[DFT-r2SCAN] LiInSiO4 (Pnma), at 300 K: phonon thermal conductivity (κ_ph) = 4.0 W/m·K, κ_L (isotopically pure) = 4.0 W/m·K, lattice contribution to the thermal conductivity with 100 nm grains = 2.9 W/m·K, phonon thermal diffusivity D_ph = 1.5 mm²/s, C_V = 2.64 MJ/(m³ K)
[r2SCAN with hybrid band edges] GaN with an amorphous P0.6Ta0.4O2.5 overlayer (remark: a learned potential made the glass): VBO (GaN relative to P0.6Ta0.4O2.5) = 1.127 eV
[DFT-r2SCAN] V-Ni-Ru-Pt compound VNiRuPt (Pmmm, no. 47): size of the spin moment per vanadium atom with spin-orbit interaction included = 0.90 μB, size of the spin moment per nickel atom with spin-orbit interaction included = 0.67 μB, size of the spin moment per ruthenium atom with spin-orbit interaction included = 0.80 μB, size of the spin moment per platinum atom with spin-orbit interaction included = 0.19 μB, total spin magnetization with SOC = 0.63 μB per formula unit
[BEEF-vdW] HgAlSI (P3m1, no. 156): CBM effective mass = 0.31 m₀
[DFT-r2SCAN] Ni-Pt compound Ni8Pt (I4/mmm, no. 139): maximum local magnetic moment = 0.86 μB, magnetisation μ_0M = 0.76 T, magnitude of the spin polarization at the Fermi level = 76 %, lowest energy among non-FM spin configurations, referenced to FM = 34 meV per magnetic atom
[DFT-r2SCAN] Ta-Nb-Mo compound TaNb2Mo5 (I4/mmm, no. 139), -1% (001) biaxial strain: volume per atom = 16 Å^3/atom
[r2SCAN+rVV10] melt-quenched amorphous Zn0.53Sn0.47O1.47 (remark: a learned potential made the glass): density = 6.23 g cm⁻³
[DFT-r2SCAN] lithium gallium rhodium oxide (LiGaRh4O8) (F-43m, no. 216), 300 K: median mean free path of heat-carrying phonons = 220 nm, median group velocity v_g of the heat carriers = 3.2 km s⁻¹, median heat-carrier lifetime = 58 ps